formula  symmetry  case  theory  remark  result
C₂₄H₂₈N₂O₄  C2/c, monoclinic  -  SCAN0  -  theoretical bandgap 3.23 eV
Tl2PuI2Br4  C2/m  -  r2SCAN+U  -  number of 5p electrons per iodine atom in filled states 5.2; band center ε_5p − E_VBM of occupied I states -0.84 eV; number of 4p electrons per bromine atom in filled states 5.3; band center ε_4p − E_VBM of occupied Br states -1.62 eV
Au₄Ga₃MgSr₂  P4̄m2, tetragonal  -  r2SCAN meta-GGA  -  real part of the dielectric function at 633 nm -14; ε_2 at 633 nm 16
CuNd₂O₁₄S₂Te₂  P1̄, triclinic  at 600 K  r2SCAN meta-GGA  -  100 × F_cubic/F_harmonic at classical thermal displacements 19
AgAu₂Ba₆Ir  R3, rhombohedral  -  r2SCAN meta-GGA  -  elastic stiffness C11 30.5 GPa; elastic stiffness C12 15.2 GPa; elastic stiffness C13 14.5 GPa; elastic stiffness C33 29.2 GPa; elastic stiffness C44 11.1 GPa; elastic stiffness C14 -0.8 GPa
(Fe₀.₂₅In₀.₇₅)₂O₃  R3̄c, rhombohedral  randomly mixed alloy  r2SCAN+U  -  average magnitude of the local Fe spin moment (atomic spheres) 3.97 μB; average magnitude of the local O spin moment (atomic spheres) 0.06 μB
Ag₂O₃  Fdd2, orthorhombic  V_O, site 16b at 0.02 0.33 0.12, in equilibrium with the phases into which the crystal would decompose  r2SCAN with HSE06 band edges  further charges may be stable  E_f(q = +2, E_F = E_VBM) -1.37 eV; E_f(q = +1, E_F = E_VBM) -0.47 eV
Hf₃O₈Ti  Immm, orthorhombic  -  r2SCAN meta-GGA  -  bulk modulus B 227 GPa